First-principles data

Calculations on Nb2TeSe3I4 (P-1) with r2SCAN+rVV10 yield a bulk modulus B_0 of 23 GPa.

With r2SCAN+rVV10 shifted to the HSE06 gap, we obtain for Sr11Cd6Sb12 (C2/m) a refractive index at 6° from [001] at a wavelength of 589 nm of 4.07, a refractive index n for 589 nm light polarised nearly normal to the b–c plane of 4.16 and a b-axis refractive index at 589 nm of 4.28.

With HSE06+SOC, we obtain for SbSiSe3 (R-3) a S (undoped, 600 K) of -345 μV K⁻¹ and a S (undoped, 900 K) of -177 μV K⁻¹.

Calculations on SrCaO2 (P4/mmm) with HSE06 yield a theoretical E_g^dir of 4.94 eV and a theoretical electronic band gap E_g with SOC included of 4.91 eV.

With PET-MAD-S 1.6 (machine-learned potential), we obtain for TaTiW2 (Pmmm) (3 + 3 superlattice) a bulk modulus B_0 of 193 GPa.

Calculations on CsCd(NO2)3 (R3) with r2SCAN yield a distance between the nearest nitrogen and oxygen atoms of 1.24 Å, a distance between the nearest cadmium and oxygen atoms of 2.44 Å and a distance between the nearest cesium and oxygen atoms of 3.14 Å.

With r2SCAN, we obtain for BaV2O5(SeO3) (Pnma) a VB1–VB2 splitting of 0.00 eV.

With r2SCAN, we obtain for NaEuAsS4 (Ama2) a lattice vibrational free energy at 50 K of 34 meV/atom, a lattice vibrational free energy at 100 K of 29 meV/atom, a lattice vibrational free energy at 200 K of 9 meV/atom, a lattice vibrational free energy at 298 K of -21 meV/atom, a lattice vibrational free energy at 600 K of -157 meV/atom and a lattice vibrational free energy at 1000 K of -395 meV/atom.

Calculations on Sr2Cu2GaAlO7 (Ima2) with r2SCAN+U yield a convex hull distance ΔE_hull of 74 meV/atom and a mass per unit volume of 5.29 g/cm3.

With r2SCAN with HSE06 band edges, we obtain for the InAlP2 (110)–gadolinium monosilicide interface (remark: this method failed a lab check: a barrier's change between two contacts on one III–V crystal; this method failed a lab check: a barrier's change between two nitrides or other such compounds on Si or Ge; 4f levels left out) an electron Schottky barrier of 0.78 eV and a hole Schottky barrier of 1.45 eV.

Calculations on KSrMnCl5 (C2/c) with r2SCAN+U+rVV10 yield a theoretical E_g^dir of 4.77 eV.

Calculations on ilmenite-type LiNbO3 (R-3) with Boltzmann equation in r2SCAN yield a relative coherence contribution to the lattice thermal conductivity at 300 K (BTE, r2SCAN) of 19.11 %, a r2SCAN+rVV10 anisotropy ratio (max/min) of the lattice thermal conductivity at 300 K of 1.36, a vdW-corrected r2SCAN phonon thermal conductivity κ_ph in the direction of poorest heat conduction at 300 K of 2.36 W/mK, a mean phonon Γ/ω (r2SCAN+vdW, 300 K) of 7.4 % and a ⟨κ_latt⟩ at 300 K (r2SCAN, plus dispersion for layers and chains) of 2.93 W/mK.

With HSE06+SOC, we obtain for electron transport in SrLa2Ta2N6 (I4/mmm) a maximum power factor per unit relaxation time (PF/τ) at 300 K of 13 ×10¹⁰ W/(m K² s), a maximum power factor per unit relaxation time (PF/τ) at 600 K of 31 ×10¹⁰ W/(m K² s) and a maximum power factor per unit relaxation time (PF/τ) at 900 K of 47 ×10¹⁰ W/(m K² s).

Calculations on La2Pd8P (Amm2) with r2SCAN yield a formation energy from the elements of -0.8 eV per atom.

With r2SCAN, we obtain for LaRh2Si2N (I4/mmm) an electrical resistivity at 300 K of 29 μΩ cm.

Calculations on ZrSi (Cmmm) with LAK yield a mean density of states in a window of roughly ±0.2 eV centred on E_F of 0.387 states/eV per atom and a Fermi velocity averaged over the Fermi surface of 5.042 10⁵ m/s.

Calculations on Li on Sr's site in SrSeO4 (P21/c) (in equilibrium with the phases into which the crystal would decompose) with r2SCAN with HSE06 band edges yield a defect formation energy E^f for a mid-gap Fermi level of 1.29 eV.

With r2SCAN, we obtain for MnCo3 (Pmmn) a plasma energy ħω_p of 5.30 eV, an RMS Fermi velocity of 3.82 ×10⁵ m/s, a ρ·λ of 9.27 ×10⁻¹⁶ Ω m², a minimum unscreened plasma frequency of 4.85 eV, a maximum plasma frequency of 5.60 eV and a product of resistivity and electron mean free path along the most favourable axis of 8.26 ×10⁻¹⁶ Ω m².

Calculations on In2CrTeO8 (Cmmm) with SOGGA11 yield a theoretical bandgap energy of 0.0 eV.

With r2SCAN, we obtain for Ni4Cu3Si (I4/mmm) a reflectance at a wavelength of 450 nm of 54 %, a reflectance at a wavelength of 550 nm of 60 %, a reflectance at a wavelength of 633 nm of 64 % and a reflectance at a wavelength of 650 nm of 65 %.

With r2SCAN+SOC, we obtain for Cu2AuAsSe4 (I-42m) (remark: The undoped crystal's own electrons and holes change the coefficient by 10 μV/K or more up to 10²¹ per cm³ at 300 K, up to 10²¹ at 600 K and up to 10²¹ at 900 K, and the second set's often at heavier doping and lower temperature too. Those values hang on the overlap, and on giving electrons and holes the same relaxation time. r2SCAN can close a real gap) an undoped conductivity σ divided by scattering time τ at 300 K of 35 ×10¹⁸ per Ω m s, an undoped conductivity σ divided by scattering time τ at 600 K of 38 ×10¹⁸ per Ω m s and an undoped conductivity σ divided by scattering time τ at 900 K of 44 ×10¹⁸ per Ω m s.

Calculations on HfN on ZnSe(001) with r2SCAN yield an interfacial energy per unit area (γ_int) of 0.65 J/m2.

Calculations on the Ag_{Sr} defect in SrAgAsO4 (Cmcm) with r2SCAN with HSE06 band edges (remark: further charges may be stable) yield a N_unpaired (q = 0) of 1 and a N_unpaired (q = -1) of 0.00.

Calculations on SnSi5C6 (P3m1) (-2.4% biaxial strain in the (0001) plane, other dimensions held) with r2SCAN yield a theoretical bandgap energy of 0.8 eV.